DFT results

When LiUI4Br2 (C2/m) is calculated with r2SCAN+rVV10, the electron m* at 2° relative to the c axis is 2.4 m₀ and the me* at 2° from the (100) plane normal is 16 m₀.

We ran DFT (r2SCAN) on NaCu(SO4)2 (C2/m) and found that its electron effective mass at 3° from the a axis is 3.7 m₀, its electron effective mass along [010] is 4.4 m₀ and its electron effective mass at 3° from the normal to the ab plane is 28 m₀.

When RbGeBrF2 (P21/m) is calculated with r2SCAN+rVV10, the electron effective mass me* along the a direction is 0.37 m₀ and the electron effective mass along [010] is 5.8 m₀.

When CaZnOSe (P63mc) is calculated with DFT (r2SCAN), the in-plane electron effective mass m*ab is 0.22 m₀ and the me* along c is 0.29 m₀.